Simulation summary

r²SCAN predicts that Ti3AlC (Pm-3m, #221) has a volume per atom of 14.5 Å³/atom.
PBE gives ErFe2Si2 (I4/mmm, #139) (spin-unpolarized) a volume per atom of 14.7 Å³/atom.
PBE gives HfSiC2 (P-4m2) a volume per atom of 13.2 Å³/atom.
r²SCAN gives Mn2IrGe (I-4m2) a volume per atom of 14.0 Å³/atom.